- NaGe3P3 (Pmc21): r2SCAN max. thickness-shear k² 2.6 %, maximum e_31,f 0.30 C/m², maximum thin-film energy harvesting figure of merit 0.93 GPa
- Au3TaTe4 (P-43m): r2SCAN+rVV10 and r2SCAN max. thickness-shear k² 1.5 %, maximum e_31,f 0.18 C/m², maximum thin-film energy harvesting figure of merit 0.34 GPa
- MgV5O10 (P1): r2SCAN+U and HSE06 max. thickness-shear k² 2.0 %, maximum e_31,f 0.65 C/m², maximum thin-film energy harvesting figure of merit 2.8 GPa
- Zn3MnO4 (Pmn21): r2SCAN+U and HSE06 max. thickness-shear k² 17.1 %, maximum e_31,f 1.34 C/m², maximum thin-film energy harvesting figure of merit 20.2 GPa
- In2TeS2 (I41md): r2SCAN+rVV10 and r2SCAN max. thickness-shear k² 2.9 %, maximum e_31,f 0.21 C/m², maximum thin-film energy harvesting figure of merit 0.7 GPa
- BaAg2SnSe4 (I222): r2SCAN+rVV10 and r2SCAN max. thickness-shear k² 0.9 %, maximum e_31,f 0.17 C/m², maximum thin-film energy harvesting figure of merit 0.3 GPa
- junitoite (CaZn2Si2O7·H2O): r2SCAN max. thickness-shear k² 7.0 %, maximum e_31,f 0.63 C/m², maximum thin-film energy harvesting figure of merit 5.8 GPa
- HfSnSi2O7 (C2): r2SCAN max. thickness-shear k² 19.6 %, maximum e_31,f 3.43 C/m², maximum thin-film energy harvesting figure of merit 20.0 GPa
- CoSnO3 (R3c): r2SCAN+U and PBEsol+U max. thickness-shear k² 0.1 %, maximum e_31,f 0.28 C/m², maximum thin-film energy harvesting figure of merit 0.67 GPa
- MgHg2S3 (Imm2): r2SCAN+rVV10 and r2SCAN max. thickness-shear k² 10.0 %, maximum e_31,f 0.70 C/m², maximum thin-film energy harvesting figure of merit 3.7 GPa
- InAl2F9 (P321): r2SCAN max. thickness-shear k² 5.2 %, maximum e_31,f 0.35 C/m², maximum thin-film energy harvesting figure of merit 2.8 GPa
- SrMgNiH4 (P213): r2SCAN max. thickness-shear k² 0.6 %, maximum e_31,f 0.19 C/m², maximum thin-film energy harvesting figure of merit 0.23 GPa